Simulation summary

formula & symmetry & method & bulk modulus B [GPa] & expt. \\
\hline
BaCo2Ge2 & Fddd & r2SCAN & 76 & - \\
Ta6AuIn & P4/mmm & r2SCAN & 186 & - \\
AgEr2Pd & P4/mmm & PET-OMat-S (machine-learned potential) & 77 & - \\
palladium & R-3m & PET-OMAD-S (machine-learned potential) & 197 & Pd (Fm-3m): bulk modulus 195 GPa \\
CuO3Ta & C2/m & r2SCAN+U & 63 & - \\
tricalcium disilicate & P21/c & r2SCAN & 93 & - \\
AgAl3Sn2Y3 & P-62m & r2SCAN & 77 & - \\
BaHgIn2Te4 & P4/nbm & r2SCAN+rVV10 & 27 & - \\